Formula & Symmetry & Method & Volume of the conventional unit cell (9 atoms) [Å³] & Volume per atom [Å³] \\
\hline
BaLaTi2S5 & P4/mmm & r²SCAN & 199.2 & 22.14 \\